First-principles data

r²SCAN run on intermetallic Nb16CuPt in Cmmm finished: unit cell volume = 629.8 Å³, number of formula units Z = 2
MACE-MPA-0 (machine-learned potential) run on intermetallic Ti4PdCu in P2/m finished: unit cell volume = 93.92 Å³, number of atoms in the cell = 6
r²SCAN run on bismuth scandium oxide (Bi3ScO6) in R-3 finished: unit cell volume (hexagonal axes) = 1914 Å³, number of atoms in the cell = 120, volume per atom = 15.95 Å³
PBEsol run on Sn2PbS2Te in Cmc21 finished: unit cell volume (Z = 4) = 696.6 Å³
LDA run on intermetallic Ta3Mo in Fm-3m finished: unit cell volume = 264.5 Å³, number of atoms in the cell = 16
PET-MAD-S 1.6 (machine-learned potential) run on Rb2InBiI6 in R-3 finished: unit cell volume (hexagonal axes) = 1440 Å³, number of formula units Z = 3, volume per atom = 48.01 Å³
PBE run on titanium tantalum osmium silicide (Ti2TaOs3Si3) in Ima2 finished: unit cell volume = 524.5 Å³, number of formula units Z = 4, volume per atom = 14.57 Å³
r2SCAN+rVV10 run on TlC3F in P-3m1 finished: unit cell volume = 158.8 Å³, number of formula units Z = 2
r2SCAN+rVV10 run on scandium arsenide (Sc2As) in P4/nmm finished: unit cell volume = 117.7 Å³, number of formula units Z = 2
r²SCAN run on U2Mn12P7 in P-6 finished: unit cell volume = 294.4 Å³, number of atoms in the cell = 21
r2SCAN+rVV10 run on bismuth palladium hafnium selenide (Bi2PdHfSe6) in P21/c finished: unit cell volume (Z = 4) = 1038 Å³
SevenNet-l3i5 (machine-learned potential) run on tin oxide (SnO2) in P3221 finished: unit cell volume (Z = 3) = 162.1 Å³, volume per atom = 18.02 Å³
r²SCAN run on intermetallic NbV4Cr5 in P4/mmm finished: unit cell volume (Z = 1) = 132.9 Å³
PBEsol run on rubidium chromium hydride (Rb2CrH5) in P4/mmm (remark: not the ground state) finished: unit cell volume = 139.7 Å³, number of formula units Z = 1
PET-MAD-S 1.6 (machine-learned potential) run on shandite Sn2Ni3S2 finished: unit cell volume (hexagonal axes) = 344.5 Å³, number of atoms in the cell = 21
PBE run on Zr2Co2PSb in R3m finished: unit cell volume (hexagonal axes) = 309.6 Å³, number of formula units Z = 3, volume per atom = 17.20 Å³